1. InCd<sub>3</sub>Rh<sub>2</sub> (space group Fmmm): r²SCAN average distance between Cd and its 4 nearest neighbours 2.735 angstrom